r²SCAN gives La3Mg2Zn (Cmmm) an electric field gradient (EFG) Vzz at magnesium nuclei of -0.06 ×10²¹ V/m², an EFG asymmetry parameter η at the Mg site of 0.87, an unsigned quadrupole coupling constant (QCC) of Mg of 0.289 MHz, a highest pure quadrupole resonance frequency of magnesium of 0.078 MHz, an electric field gradient (EFG) Vzz at zinc nuclei of -0.65 ×10²¹ V/m² and an EFG asymmetry parameter η at the Zn site of 0.83. r²SCAN gives Mg₂ZnN₂ (I4/mmm) an electric field gradient (EFG) Vzz at magnesium nuclei of 2.00 ×10²¹ V/m², an EFG asymmetry parameter η at the Mg site of 0.00, an unsigned quadrupole coupling constant (QCC) of Mg of 9.61 MHz, a highest pure quadrupole resonance frequency of magnesium of 2.88 MHz, an electric field gradient (EFG) Vzz at zinc nuclei of -22.9 ×10²¹ V/m² and an EFG asymmetry parameter η at the Zn site of 0.00. r²SCAN gives Ca₃Au₉In₂ (Immm) an electric field gradient (EFG) Vzz at indium nuclei of 4.29 ×10²¹ V/m², an EFG asymmetry parameter η at the In site of 0.93, an unsigned quadrupole coupling constant (QCC) of In of 80.1 MHz and a highest pure quadrupole resonance frequency of indium of 12.4 MHz. r²SCAN predicts that Y3Pd2PtSn3 (P-62m) has an electric field gradient (EFG) Vzz at tin nuclei of -8.87 ×10²¹ V/m² and an EFG asymmetry parameter η at the Sn site of 0.97. r²SCAN+rVV10 predicts that C10H18N2O8Zn (P21/c) has an electric field gradient (EFG) Vzz at nitrogen nuclei of -7.27 ×10²¹ V/m², an EFG asymmetry parameter η at the N site of 0.09, an unsigned quadrupole coupling constant (QCC) of N of 3.59 MHz, a highest pure quadrupole resonance frequency of nitrogen of 2.78 MHz, an electric field gradient (EFG) Vzz at zinc nuclei of -3.35 ×10²¹ V/m² and an EFG asymmetry parameter η at the Zn site of 0.21. r²SCAN predicts that Ac₂MnSbS₆ (P2₁/c) has an electric field gradient (EFG) Vzz at manganese nuclei of 1.77 ×10²¹ V/m², an EFG asymmetry parameter η at the Mn site of 0.39, an unsigned quadrupole coupling constant (QCC) of Mn of 14.1 MHz, a highest pure quadrupole resonance frequency of manganese of 4.11 MHz, an electric field gradient (EFG) Vzz at actinium nuclei of -12.7 ×10²¹ V/m² and an EFG asymmetry parameter η at the Ac site of 0.39. r²SCAN+rVV10 predicts that Ga₂ThBr₆ (Pnnm) has an electric field gradient (EFG) Vzz at gallium nuclei of -0.76 ×10²¹ V/m², an EFG asymmetry parameter η at the Ga site of 0.45, an unsigned quadrupole coupling constant (QCC) of Ga of 3.16 MHz, a highest pure quadrupole resonance frequency of gallium of 1.63 MHz, an electric field gradient (EFG) Vzz at thorium nuclei of -8.91 ×10²¹ V/m² and an EFG asymmetry parameter η at the Th site of 0.74. r²SCAN predicts that Sr₂AuZn₄Al₃ (P4̄m2) has an electric field gradient (EFG) Vzz at strontium nuclei of 1.19 ×10²¹ V/m², an EFG asymmetry parameter η at the Sr site of 0.31, an unsigned quadrupole coupling constant (QCC) of Sr of 8.80 MHz and a highest pure quadrupole resonance frequency of strontium of 1.46 MHz. r²SCAN+U predicts that langasite-type Pb₃Mn₃(TeO₆)(PO₄)₂ has an electric field gradient (EFG) Vzz at lead nuclei of -36.0 ×10²¹ V/m², an EFG asymmetry parameter η at the Pb site of 0.30, an electric field gradient (EFG) Vzz at manganese nuclei of 5.03 ×10²¹ V/m², an EFG asymmetry parameter η at the Mn site of 0.74, an unsigned quadrupole coupling constant (QCC) of Mn of 40.1 MHz and a highest pure quadrupole resonance frequency of manganese of 11.1 MHz. r²SCAN+U predicts that ZnCrSiO₅ (P1̄) has an electric field gradient (EFG) Vzz at zinc nuclei of -5.49 ×10²¹ V/m², an EFG asymmetry parameter η at the Zn site of 0.82, an unsigned quadrupole coupling constant (QCC) of Zn of 16.2 MHz, a highest pure quadrupole resonance frequency of zinc of 4.42 MHz, an electric field gradient (EFG) Vzz at silicon nuclei of 1.72 ×10²¹ V/m² and an EFG asymmetry parameter η at the Si site of 0.50. r²SCAN+U predicts that Co₂GeO₃ (P1̄) has an electric field gradient (EFG) Vzz at germanium nuclei of -18.2 ×10²¹ V/m², an EFG asymmetry parameter η at the Ge site of 0.42, an unsigned quadrupole coupling constant (QCC) of Ge of 86.1 MHz and a highest pure quadrupole resonance frequency of germanium of 14.1 MHz. r²SCAN predicts that Sr₃Zn₄Ge₂ (C2/m) has an electric field gradient (EFG) Vzz at germanium nuclei of 1.78 ×10²¹ V/m², an EFG asymmetry parameter η at the Ge site of 0.09, an unsigned quadrupole coupling constant (QCC) of Ge of 8.45 MHz and a highest pure quadrupole resonance frequency of germanium of 1.41 MHz. r²SCAN+rVV10 gives C5H4N2O4Zn (P21/c) an electric field gradient (EFG) Vzz at zinc nuclei of 8.99 ×10²¹ V/m², an EFG asymmetry parameter η at the Zn site of 0.49, an unsigned quadrupole coupling constant (QCC) of Zn of 26.5 MHz and a highest pure quadrupole resonance frequency of zinc of 7.62 MHz. r²SCAN gives SrInAlGe₂ (P3m1) an electric field gradient (EFG) Vzz at strontium nuclei of -0.05 ×10²¹ V/m², an EFG asymmetry parameter η at the Sr site of 0.00, an unsigned quadrupole coupling constant (QCC) of Sr of 0.337 MHz, a highest pure quadrupole resonance frequency of strontium of 0.056 MHz, an electric field gradient (EFG) Vzz at indium nuclei of 2.54 ×10²¹ V/m² and an EFG asymmetry parameter η at the In site of 0.00. r²SCAN+rVV10 predicts that LuSeBr (Pmmn) has an electric field gradient (EFG) Vzz at lutetium nuclei of 3.39 ×10²¹ V/m², an EFG asymmetry parameter η at the Lu site of 0.76, an unsigned quadrupole coupling constant (QCC) of Lu of 286 MHz, a highest pure quadrupole resonance frequency of lutetium of 57.5 MHz, an electric field gradient (EFG) Vzz at selenium nuclei of 2.85 ×10²¹ V/m² and an EFG asymmetry parameter η at the Se site of 0.17. r²SCAN gives Zr₂CoNi (P1̄) an electric field gradient (EFG) Vzz at cobalt nuclei of 4.14 ×10²¹ V/m², an EFG asymmetry parameter η at the Co site of 0.32, an unsigned quadrupole coupling constant (QCC) of Co of 42.0 MHz, a highest pure quadrupole resonance frequency of cobalt of 8.91 MHz, an electric field gradient (EFG) Vzz at nickel nuclei of 3.47 ×10²¹ V/m² and an EFG asymmetry parameter η at the Ni site of 0.37. r²SCAN predicts that SrAuSi2 (P21/m) has an electric field gradient (EFG) Vzz at strontium nuclei of 1.95 ×10²¹ V/m², an EFG asymmetry parameter η at the Sr site of 0.42, an unsigned quadrupole coupling constant (QCC) of Sr of 14.4 MHz and a highest pure quadrupole resonance frequency of strontium of 2.37 MHz. r²SCAN gives KZn₂(BO₃)Cl₂ (R32) an electric field gradient (EFG) Vzz at potassium nuclei of 1.26 ×10²¹ V/m², an EFG asymmetry parameter η at the K site of 0.00, an unsigned quadrupole coupling constant (QCC) of K of 1.84 MHz, a highest pure quadrupole resonance frequency of potassium of 0.918 MHz, an electric field gradient (EFG) Vzz at zinc nuclei of 0.51 ×10²¹ V/m² and an EFG asymmetry parameter η at the Zn site of 0.00. r²SCAN predicts that Au₃InSn (P2₁/m) has an electric field gradient (EFG) Vzz at indium nuclei of -6.53 ×10²¹ V/m², an EFG asymmetry parameter η at the In site of 0.60, an unsigned quadrupole coupling constant (QCC) of In of 122 MHz, a highest pure quadrupole resonance frequency of indium of 19.7 MHz, an electric field gradient (EFG) Vzz at tin nuclei of -13.5 ×10²¹ V/m² and an EFG asymmetry parameter η at the Sn site of 0.97. r²SCAN+U gives Li₂Ni₂PtO₆ (C2/m) an electric field gradient (EFG) Vzz at lithium nuclei of -0.101 ×10²¹ V/m², an EFG asymmetry parameter η at the Li site of 0.16, an unsigned quadrupole coupling constant (QCC) of Li of 0.097 MHz, a highest pure quadrupole resonance frequency of lithium of 0.049 MHz, an electric field gradient (EFG) Vzz at nickel nuclei of -3.40 ×10²¹ V/m² and an EFG asymmetry parameter η at the Ni site of 0.38. r²SCAN gives Ca₃AgHf₃F₂₀ (P6₃/m) an electric field gradient (EFG) Vzz at hafnium nuclei of 10.7 ×10²¹ V/m², an EFG asymmetry parameter η at the Hf site of 0.56, an unsigned quadrupole coupling constant (QCC) of Hf of 872 MHz and a highest pure quadrupole resonance frequency of hafnium of 181 MHz. r²SCAN predicts that Y₂In₃ (Cmce) has an electric field gradient (EFG) Vzz at yttrium nuclei of 1.98 ×10²¹ V/m² and an EFG asymmetry parameter η at the Y site of 0.28. r²SCAN predicts that Hf₂WMn₃ (R3̄m) has an electric field gradient (EFG) Vzz at hafnium nuclei of 1.54 ×10²¹ V/m², an EFG asymmetry parameter η at the Hf site of 0.00, an unsigned quadrupole coupling constant (QCC) of Hf of 126 MHz, a highest pure quadrupole resonance frequency of hafnium of 27.0 MHz, an electric field gradient (EFG) Vzz at tungsten nuclei of 7.56 ×10²¹ V/m² and an EFG asymmetry parameter η at the W site of 0.00. r²SCAN+rVV10 predicts that RbLa₂CuSe₄ (Cmcm) has an electric field gradient (EFG) Vzz at rubidium nuclei of -1.28 ×10²¹ V/m², an EFG asymmetry parameter η at the Rb site of 0.70, an unsigned quadrupole coupling constant (QCC) of Rb of 4.12 MHz, a highest pure quadrupole resonance frequency of rubidium of 2.22 MHz, an electric field gradient (EFG) Vzz at lanthanum nuclei of 1.16 ×10²¹ V/m² and an EFG asymmetry parameter η at the La site of 0.04. r²SCAN predicts that Y₆Pd₅Sn (Cmmm) has an electric field gradient (EFG) Vzz at tin nuclei of 3.75 ×10²¹ V/m² and an EFG asymmetry parameter η at the Sn site of 0.99. r²SCAN+rVV10 gives CsKIn₂Cl₄ (P2/m) an electric field gradient (EFG) Vzz at cesium nuclei of -2.63 ×10²¹ V/m², an EFG asymmetry parameter η at the Cs site of 0.87, an unsigned quadrupole coupling constant (QCC) of Cs of 0.218 MHz, a highest pure quadrupole resonance frequency of cesium of 0.043 MHz, an electric field gradient (EFG) Vzz at potassium nuclei of 0.47 ×10²¹ V/m² and an EFG asymmetry parameter η at the K site of 0.83. r²SCAN predicts that ScCrRu2C (P4/mmm) has an electric field gradient (EFG) Vzz at scandium nuclei of -1.49 ×10²¹ V/m², an EFG asymmetry parameter η at the Sc site of 0.00, an unsigned quadrupole coupling constant (QCC) of Sc of 7.92 MHz, a highest pure quadrupole resonance frequency of scandium of 1.70 MHz, an electric field gradient (EFG) Vzz at chromium nuclei of -8.61 ×10²¹ V/m² and an EFG asymmetry parameter η at the Cr site of 0.00. r²SCAN+U gives NaV₂Cl₆ (C2/m) an electric field gradient (EFG) Vzz at sodium nuclei of -0.23 ×10²¹ V/m², an EFG asymmetry parameter η at the Na site of 0.04, an unsigned quadrupole coupling constant (QCC) of Na of 0.567 MHz, a highest pure quadrupole resonance frequency of sodium of 0.284 MHz, an electric field gradient (EFG) Vzz at vanadium nuclei of -3.43 ×10²¹ V/m² and an EFG asymmetry parameter η at the V site of 0.90. r²SCAN predicts that BaCaPd2In2 (P-3m1) has an electric field gradient (EFG) Vzz at indium nuclei of 10.7 ×10²¹ V/m², an EFG asymmetry parameter η at the In site of 0.00, an unsigned quadrupole coupling constant (QCC) of In of 199 MHz and a highest pure quadrupole resonance frequency of indium of 33.1 MHz. r²SCAN gives CuAgGa₄ (P4/mmm) an electric field gradient (EFG) Vzz at gallium nuclei of -2.85 ×10²¹ V/m², an EFG asymmetry parameter η at the Ga site of 0.90, an unsigned quadrupole coupling constant (QCC) of Ga of 11.8 MHz and a highest pure quadrupole resonance frequency of gallium of 6.63 MHz. r²SCAN gives ScAg4 (I4/mmm) an electric field gradient (EFG) Vzz at scandium nuclei of -0.06 ×10²¹ V/m², an EFG asymmetry parameter η at the Sc site of 0.01, an unsigned quadrupole coupling constant (QCC) of Sc of 0.305 MHz and a highest pure quadrupole resonance frequency of scandium of 0.065 MHz. r²SCAN predicts that Sr2Ru2GeSi (P4mm) has an electric field gradient (EFG) Vzz at ruthenium nuclei of 8.59 ×10²¹ V/m², an EFG asymmetry parameter η at the Ru site of 0.16, an unsigned quadrupole coupling constant (QCC) of Ru of 95.5 MHz, a highest pure quadrupole resonance frequency of ruthenium of 28.5 MHz, an electric field gradient (EFG) Vzz at germanium nuclei of 1.97 ×10²¹ V/m² and an EFG asymmetry parameter η at the Ge site of 0.00.